Simulation summary

half-Heusler TiRhSb (space group F-43m) / r2SCAN / m_e* 0.65 m0
GaAl2SbP2 (space group P3m1) / r²SCAN+rVV10 (remark: doubtful: the gap is so narrow that the bands may be inverted) / m_e* 0.14 m0